Calculated properties

compound, symmetry, functional, remark, result
TiHf2O6, C222, DFT (r2SCAN), -, unit cell volume (18 atoms) 410.8 Å³
Pt₂AuCu₂, #12, DFT-PBEsol, -, unit cell volume 140.9 Å³; number of atoms in the cell 10
Eu2BeSiF2, R3m, DFT (r2SCAN), -, "unit cell volume (hexagonal axes, Z = 3) 322.9 Å³"
1T-Li₂MnO₂, -, DFT (r2SCAN), -, unit cell volume (Z = 1) 45.40 Å³
NaTiSi₂O₆, #15, r2SCAN+U, -, unit cell volume 441.6 Å³; number of formula units Z 4
CaMgAgAu, #8, DFT (r2SCAN), -, unit cell volume (Z = 2) 179.3 Å³
ZnCdAl₄O₈, #216, DFT (r2SCAN), -, unit cell volume 560.2 Å³; number of formula units Z 4; volume per atom 10.00 Å³
NaBeBO₃, #12, r2SCAN+rVV10, -, unit cell volume (24 atoms) 243.1 Å³
InScO₂, #194, MACE-MPA-0 (machine-learned potential), -, unit cell volume (8 atoms) 118.3 Å³
Mn2CrIr2CuGa2, P-4m2, DFT-PBEsol, doubtful, unit cell volume (Z = 1) 104.9 Å³
SrMn₂As₂, #164, DFT (r2SCAN), -, unit cell volume 116.1 Å³; number of atoms in the cell 5
Mg₂AlBO₄F₂, #62, DFT (r2SCAN), -, unit cell volume (Z = 4) 359.6 Å³; volume per atom 8.990 Å³
YScIn₂N₄, #69, PET-OMat-S (machine-learned potential), -, unit cell volume 840.7 Å³; number of atoms in the cell 64; volume per atom 13.14 Å³
Ni5SiTe2, I4/mmm, r2SCAN+rVV10, -, unit cell volume 248.8 Å³; number of formula units Z 2
Sc₂AgAu, #123, DFT (r2SCAN), -, unit cell volume 78.52 Å³; number of atoms in the cell 4; volume per atom 19.63 Å³
YSb3F12, Cm, r2SCAN+D3, -, unit cell volume (Z = 2) 472.3 Å³
Ru₂IrO₆, #164, SevenNet-l3i5 (machine-learned potential), -, unit cell volume (9 atoms) 86.81 Å³
CsLi2Bi, Pmmn, DFT (r2SCAN), -, unit cell volume (Z = 2) 270.2 Å³
CuSbAs2, I-42d, DFT (r2SCAN), -, unit cell volume (Z = 4) 387.2 Å³; volume per atom 24.20 Å³
HfTiZr₂O₂, #1, MACE-MPA-0 (machine-learned potential), -, unit cell volume 180.1 Å³; number of atoms in the cell 12
HfIrCuIn, #216, DFT (r2SCAN), -, unit cell volume (Z = 4) 266.4 Å³
HfZrSi₂As₂, #99, HSE12s, -, unit cell volume 106.5 Å³; number of formula units Z 1
AgCd, #187, CHGNet 0.3.0 (machine-learned potential), -, unit cell volume 39.29 Å³; number of formula units Z 1
InAl₂GaPAs₃, #6, PET-OMAD-S+D3(BJ) (machine-learned potential), -, unit cell volume (8 atoms) 181.6 Å³
PtTe₂O₆F₂, #147, r2SCAN+rVV10, -, unit cell volume (Z = 1) 155.9 Å³
BaHfAs₂O₈, #12, DFT-PBEsol, -, unit cell volume (Z = 2) 378.5 Å³
Sn₅SiN₈, #6, PET-MAD-S 1.6 (machine-learned potential), -, unit cell volume 214.6 Å³; number of formula units Z 1; volume per atom 15.33 Å³
PbZnTe₂, #160, DFT-PBE, -, unit cell volume (hexagonal axes) 461.4 Å³; number of atoms in the cell 12
GaSF, #156, vdW-DF2, -, unit cell volume (3 atoms) 62.97 Å³; volume per atom 20.99 Å³
Ag₃TaS₃Se, #160, rMS-RPBEl, -, "unit cell volume (hexagonal axes, Z = 3) 696.3 Å³; volume per atom 29.01 Å³"
GdBS₃, #33, DFT-PBE, -, unit cell volume (Z = 4) 395.6 Å³
Cd₄Te₂SeS, #82, r2SCAN+rVV10, -, unit cell volume 486.1 Å³; number of formula units Z 2